Computed values

formula; space group; case; functional; result
Rb2NaAs; Cmcm; element: Na; PBEsol, harmonic; "edge ratio ν_high/ν_low of the lowest-frequency vibrational band gap calculated with PBEsol (1 if no gap opens) 1.22; PBEsol zero-point energy 16.0 meV/atom; vibrational contribution to the entropy at T = 298 K from DFT-PBEsol 204.8 J/(mol K); mean vibration frequency ⟨ω⟩ of sodium atoms with the PBEsol functional 142 cm^-1; average force constant of the Na atoms from DFT-PBEsol 33 N/m; 1D u_rms (Na, 0 K, PBEsol) 0.0824 Å"
TlRhSnBr6; R3; -; PBEsol, harmonic; "edge ratio ν_high/ν_low of the lowest-frequency vibrational band gap calculated with PBEsol (1 if no gap opens) 1.16; PBEsol zero-point energy 20.0 meV/atom; vibrational contribution to the entropy at T = 298 K from DFT-PBEsol 436.5 J/(mol K)"
SrPa2O6; P-3m1; -; PBEsol, harmonic; "edge ratio ν_high/ν_low of the lowest-frequency vibrational band gap calculated with PBEsol (1 if no gap opens) 1.05; PBEsol zero-point energy 58.1 meV/atom; vibrational contribution to the entropy at T = 298 K from DFT-PBEsol 196.2 J/(mol K)"
BaSiN2; Cmce; -; PBEsol, harmonic; "edge ratio ν_high/ν_low of the lowest-frequency vibrational band gap calculated with PBEsol (1 if no gap opens) 1.11; PBEsol zero-point energy 77.3 meV/atom; vibrational contribution to the entropy at T = 298 K from DFT-PBEsol 80.8 J/(mol K)"
CsLa2CuTeS3; Cmcm; element: Cu; PBEsol, harmonic; "edge ratio ν_high/ν_low of the lowest-frequency vibrational band gap calculated with PBEsol (1 if no gap opens) 1.04; PBEsol zero-point energy 26.2 meV/atom; vibrational contribution to the entropy at T = 298 K from DFT-PBEsol 317.6 J/(mol K); mean vibration frequency ⟨ω⟩ of copper atoms with the PBEsol functional 100 cm^-1; average force constant of the Cu atoms from DFT-PBEsol 46 N/m; 1D u_rms (Cu, 0 K, PBEsol) 0.0565 Å"
LaNi2Al5; Immm; -; PBEsol, harmonic; "edge ratio ν_high/ν_low of the lowest-frequency vibrational band gap calculated with PBEsol (1 if no gap opens) 1.13; PBEsol zero-point energy 41.9 meV/atom; vibrational contribution to the entropy at T = 298 K from DFT-PBEsol 214.4 J/(mol K); harmonic lattice specific heat at 298 K computed with the PBEsol functional 178.4 J/(mol K)"
AcPdH3; Pm-3m; -; PBEsol, harmonic; "edge ratio ν_high/ν_low of the lowest-frequency vibrational band gap calculated with PBEsol (1 if no gap opens) 1.47; PBEsol zero-point energy 85.3 meV/atom; vibrational contribution to the entropy at T = 298 K from DFT-PBEsol 113.0 J/(mol K); harmonic lattice specific heat at 298 K computed with the PBEsol functional 80.0 J/(mol K)"
Ba2Fe(CN)6; P-3; -; PBEsol, harmonic; "edge ratio ν_high/ν_low of the lowest-frequency vibrational band gap calculated with PBEsol (1 if no gap opens) 1.55; PBEsol zero-point energy 99.6 meV/atom; vibrational contribution to the entropy at T = 298 K from DFT-PBEsol 321 J/(mol K)"